When PbAl<sub>2</sub>O<sub>4</sub> [P6<sub>3</sub>22, #182] is calculated with r2SCAN, the unit cell volume is 197.9 Å³, the number of formula units Z is 2 and the volume per atom is 14.14 Å³. When Zr4C3N [R-3m] is calculated with r2SCAN, the unit cell volume (hexagonal axes, Z = 3) is 308.4 Å³.